Calculated properties

AuCuIn4 in #123
functional: hybrid DFT (HSE06)
unit cell volume: 134.7 Å³
number of atoms in the cell: 6
volume per atom: 22.45 Å³

LaCr2Si2C in P4/mmm
functional: DFT (PBEsol)
unit cell volume (6 atoms): 84.79 Å³

RuSiO5 in #3
functional: r²SCAN+U
unit cell volume: 669.8 Å³
number of formula units Z: 8
volume per atom: 11.96 Å³

GeBi2Te4 in #166
functional: DFT (LDA)
cell volume V (hexagonal axes): 653.9 Å³
number of atoms in the cell: 21

Hg2ZnSe3 in #119
functional: DFT (PBE)
unit cell volume (Z = 2): 337.8 Å³
volume per atom: 28.15 Å³

Pd2Si in P-62m
functional: AM05
unit-cell volume (9 atoms): 124.2 Å³

Ag in Fm-3m
functional: SCC-DFTB (tight binding)
volume of the conventional unit cell: 77.06 Å³
number of atoms in the cell: 4
volume per atom: 19.27 Å³

tricobalt phosphide (Co3P) in #82
functional: DFT (r2SCAN)
remark: doubtful
unit cell volume: 340.5 Å³
number of formula units Z: 8

Hf3CN2 in #71
functional: PET-MAD-S 1.6 (machine-learned potential)
volume of the conventional unit cell (Z = 2): 143.2 Å³

RuAg2 in #225
functional: DFT (PBE)
cell volume (Z = 4): 241.8 Å³

Y2CoSb2 in #194
functional: DFT (PBE)
unit cell volume: 242.6 Å³
number of atoms in the cell: 10

CdTeMoO6 in P-421m
functional: PBE+D3(BJ)
volume of the unit cell (18 atoms): 253.0 Å³

K2AuCoO4 in #38
functional: DFT (r2SCAN)
unit cell volume (Z = 2): 292.6 Å³

strontium digermanide (SrGe2) in #141
functional: DFT (r2SCAN)
unit cell volume: 305.2 Å³
number of atoms in the cell: 12
volume per atom: 25.43 Å³

Zn2Hg6SeSTe6 in #160
functional: PET-OMat-S (machine-learned potential)
cell volume V (hexagonal axes): 1577 Å³
number of formula units Z: 3

MgPt2Al2 in #139
functional: DFT (PBEsol)
unit cell volume (Z = 2): 152.6 Å³
volume per atom: 15.26 Å³

Sn3Pb3Si2 in #156
functional: MS1
cell volume (Z = 1): 264.6 Å³

tellurium (Te) in #5
functional: DFT (LDA)
unit cell volume: 188.5 Å³
number of atoms in the cell: 6
volume per atom: 31.41 Å³

AgMgHBr2 in #10
functional: DFT (PBEsol)
unit-cell volume: 102.2 Å³
number of formula units Z: 1

Rb2AlF6 in #164
functional: DFT (LDA)
unit-cell volume (Z = 1): 125.8 Å³

Li21Pd16H21 in #47
functional: DFT (r2SCAN)
unit cell volume (Z = 1): 620.0 Å³

GaAl3P3As in #6
functional: hybrid DFT (HSE06)
unit-cell volume: 168.7 Å³
number of formula units Z: 1

LaPtGe2 in #63
functional: hybrid DFT (HSE06)
cell volume: 336.1 Å³
number of atoms in the cell: 16
volume per atom: 21.01 Å³

niobium dioxide fluoride (NbO2F) in #74
functional: PET-OMAD-S (machine-learned potential)
conventional cell volume (16 atoms): 243.0 Å³
volume per atom: 15.19 Å³